First-principles data

According to r²SCAN, BaH2SiP4O14 (P-1) has a single-crystal elastic constant C24 of -16.2 GPa, a single-crystal elastic constant C25 of 3.1 GPa, a single-crystal elastic constant C26 of -7.9 GPa, a single-crystal elastic constant C34 of -13.2 GPa, a single-crystal elastic constant C35 of -1.2 GPa and a single-crystal elastic constant C36 of 3.1 GPa.
According to r²SCAN, BaNd₂ZnO₅ (I4/mcm) has a principal EFG component Vzz at the Ba site of -7.22 ×10²¹ V/m², a barium electric field gradient (EFG) asymmetry parameter of 0.00, a magnitude of e²qQ/h at the Ba site of 41.2 MHz, a highest pure quadrupole resonance frequency of barium of 20.6 MHz, a principal EFG component Vzz at the Zn site of -6.19 ×10²¹ V/m² and a zinc electric field gradient (EFG) asymmetry parameter of 0.00.
According to HISS, PbSnTe₂ (R3m) (+2.4% [11̄00] uniaxial strain) has a calculated Eg of 0.76 eV.
At the r2SCAN+rVV10 level, Cd₂Sn₂As₃P (C2) (absolute temperature 600 K) shows a phonon frequency at 50% of cumulative κ_lat (grain size 100 nm) of 39 cm-1 and a phonon frequency at 90% of cumulative κ_lat (grain size 100 nm) of 104 cm-1.
According to HSE, CaV(PO₄)₂ (C2/m) has a calculated direct gap Eg^dir of 3.21 eV.
At the r2SCAN+rVV10 level, Y2GeTe4 (C2/m) shows an Y a-axis RMS displacement at 298 K of 0.126 angstrom, a √⟨u_b²⟩ of Y at 298 K of 0.105 angstrom, a square root of the c-axis mean-square displacement (MSD) of Y at 298 K of 0.102 angstrom, a Ge a-axis RMS displacement at 298 K of 0.151 angstrom, a √⟨u_b²⟩ of Ge at 298 K of 0.167 angstrom and a square root of the c-axis mean-square displacement (MSD) of Ge at 298 K of 0.154 angstrom.
At the HSE level, Ba2HFI2 (P-4m2) (+1.6% uniaxial strain along [110], other dimensions held) shows a calculated Eg of 4.49 eV.
According to r²SCAN, ScCuAu (I4mm) has a principal EFG component Vzz at the Sc site of 0.00 ×10²¹ V/m², a principal EFG component Vzz at the Cu site of -1.98 ×10²¹ V/m², a copper electric field gradient (EFG) asymmetry parameter of 0.00, a magnitude of e²qQ/h at the Cu site of 10.5 MHz and a highest pure quadrupole resonance frequency of copper of 5.26 MHz.
At the r2SCAN+rVV10 level, the point defect Vac_Se (q = 0) in ordered ZnTe₀.₂₅Se₀.₇₅ (R3m) (lattice site 3a (0 0 0.06), μ_Se at the Se-rich limit) shows a formation energy before relaxation of 4.66 eV and a ΔM_net of 0.0 μB.
According to r2SCAN+rVV10, Pnma Zr₃N₄(100) on P2₁/m TiS₃(101) has an interface separation energy of 1.32 J/m², a shortest nearest-neighbour distance across the interface of 1.93 angstrom and an interface dipole potential of -1.54 eV.
At the r2SCAN+rVV10 shifted to the HSE06 gap level, Tl₂HgPuCl₆ (R3) shows a calculated optical absorption onset relative to Eg of 0.02 eV, an E_onset (direct absorption, α = 10/μm) of 3.39 eV, a direct-transition absorption coefficient α(589 nm) of 2.0 per μm and an ideal solar cell efficiency for a 0.5 μm thick absorber with direct absorption only of 21.2 %.
At the vdW-DF3-opt1 level, ZnIn₂ (Cmmm) shows an enthalpy of formation of 0.11 eV per atom.
According to r2SCAN+rVV10, P4̄m2 Ga₂AsP(100) [zincblende (110)] on Pm3̄m BaSnO₃(100) has an interface separation energy of 1.15 J/m², a shortest nearest-neighbour distance across the interface of 1.90 angstrom and an interface dipole potential of 0.98 eV.
At the r2SCAN+rVV10 level, CsHoZnTe₃ (Cmcm) shows a me* along a of 0.21 mₑ, an electron effective mass along c of 1.1 mₑ and a me* along b of 6.0 mₑ.
At the HSE level, the (110) surface of Ba3SrF8 (I4/mmm) (ending in Ba2F4 over BaSrF4, from the bulk band edges) shows a VBM depth below vacuum of 7.99 eV.
According to r2SCAN+rVV10, Fm3̄m CaTe(100) on Ia3̄ Lu₂O₃(100) has an interface separation energy of 1.38 J/m², a shortest nearest-neighbour distance across the interface of 2.18 angstrom and an interface dipole potential of 2.27 eV.
At the MACE-MPA-0 (machine-learned potential) level, Ca3GaO (Pm-3m) (+1.6% biaxial strain in the (001) plane, other dimensions held) shows a minimum optical phonon frequency ω_min at the Γ point (imaginary modes negative) of 88.43 cm-1.
At the r2SCAN+rVV10 level, La₄SbTe₃ (I4/mmm) shows an interband part of Im ε(ω) at a photon energy of 0.5 eV of 3.6, an interband part of Im ε(ω) at a photon energy of 0.75 eV of 1.3, an interband part of Im ε(ω) at a photon energy of 1 eV of 1.0, an interband part of Im ε(ω) at a photon energy of 1.25 eV of 1.4, an interband part of Im ε(ω) at a photon energy of 1.5 eV of 1.9 and an interband part of Im ε(ω) at a photon energy of 2 eV of 4.5.
According to r2SCAN + SOC, positive charge carriers (holes) in Sn₂Sb₂Te₄S (P3̄m1) (remark: The undoped crystal's own electrons and holes change the coefficient by 10 μV/K or more up to 10¹⁸ per cm³ at 300 K, up to 10¹⁹ at 600 K and up to 10²⁰ at 900 K, and the second set's often at heavier doping and lower temperature too. Those values hang on the gap, and on giving electrons and holes the same relaxation time. r2SCAN usually makes a gap too narrow. HSE06 gives these bands a gap of 0.11 eV) has a peak thermoelectric power factor per relaxation time at room temperature of 18 ×10¹⁰ W/(m K² s).
At the r²SCAN level, LaYGaAl (Amm2) shows a μ0M of 0.043 T and a P(EF) of 6 %.
At the r2SCAN+rVV10 shifted to the HSE06 gap level, NH₄TiOF₃ (Pma2) shows a static refractive index n(0) of 1.74, a high-frequency dielectric constant ε∞ of 3.03, an index of refraction n for 589 nm light of 1.78, an optical birefringence (λ → ∞) of 0.368, a Δn at 589 nm of 0.429 and a constringence of 24.
According to r2SCAN+rVV10 shifted to the HSE06 gap, C₇H₁₁CuI₂N₂ (C2/m) has a calculated optical absorption onset relative to Eg of 0.59 eV, an E_onset (direct absorption, α = 10/μm) of 4.26 eV, a direct-transition absorption coefficient α(589 nm) of 0.00 per μm and an ideal solar cell efficiency for a 0.5 μm thick absorber with direct absorption only of 3.6 %.
According to r2SCAN with HSE06 band edges, Ni₃Zn on top of amorphous ZrO₂ (remark: a learned potential made the glass; doubtful) has a barrier height ΦBp of 3.61 eV.
At the r²SCAN level, Mg₂Ru₅GeB₂ (P4/mbm) shows a magnitude of e²qQ/h at the Ge site of 33.8 MHz, a highest pure quadrupole resonance frequency of germanium of 5.63 MHz, a principal EFG component Vzz at the B site of 0.34 ×10²¹ V/m², a boron electric field gradient (EFG) asymmetry parameter of 0.24, a magnitude of e²qQ/h at the B site of 0.331 MHz and a highest pure quadrupole resonance frequency of boron of 0.167 MHz.
According to HSE, PbBiO₂I (Cmcm) has an enthalpy of formation of -1.07 eV per atom.
According to r²SCAN, Pd₄CuBi (C2/m) has an interband part of Im ε(ω) at a photon energy of 0.5 eV of 53, an interband part of Im ε(ω) at a photon energy of 0.75 eV of 50, an interband part of Im ε(ω) at a photon energy of 1 eV of 40, an interband part of Im ε(ω) at a photon energy of 1.25 eV of 32, an interband part of Im ε(ω) at a photon energy of 1.5 eV of 26 and an interband part of Im ε(ω) at a photon energy of 2 eV of 17.
At the r2SCAN+U level, CrSbO₄ (Cmmm) (absolute temperature 300 K) shows a phonon thermal conductivity along the a axis of 46 W/(m·K), a b-direction phonon thermal conductivity kph of 35 W/(m·K) and a c-axis lattice thermal conductivity of 75 W/(m·K).
At the r2SCAN+rVV10 level, Ba₆Po₅Se (C2/m) shows a principal EFG component Vzz at the Se site of 0.24 ×10²¹ V/m² and a selenium electric field gradient (EFG) asymmetry parameter of 0.01.
At the r²SCAN level, NbCrMn (Imma) shows a magnitude of e²qQ/h at the Cr site of 5.21 MHz, a highest pure quadrupole resonance frequency of chromium of 2.74 MHz, a principal EFG component Vzz at the Mn site of -1.71 ×10²¹ V/m², a manganese electric field gradient (EFG) asymmetry parameter of 0.77, a magnitude of e²qQ/h at the Mn site of 13.6 MHz and a highest pure quadrupole resonance frequency of manganese of 3.75 MHz.
At the r²SCAN level, β-BeO shows an averaged Be self-IFC of 276 N/m and an averaged O self-IFC of 333 N/m.
At the r2SCAN + SOC level, Mg2MnTaN4 (P2/m) shows an orbital magnetic moment of tantalum with spins along [302] of -0.005 μB and a Ta orbital magnetic moment (spin quantization axis along b) of -0.004 μB.
According to r2SCAN+U+rVV10, CsBiFeCl6 (C2) has a principal EFG component Vzz at the Cs site of -5.78 ×10²¹ V/m², a cesium electric field gradient (EFG) asymmetry parameter of 0.05, a magnitude of e²qQ/h at the Cs site of 0.479 MHz, a highest pure quadrupole resonance frequency of cesium of 0.103 MHz, a principal EFG component Vzz at the Bi site of 3.12 ×10²¹ V/m² and a bismuth electric field gradient (EFG) asymmetry parameter of 0.22.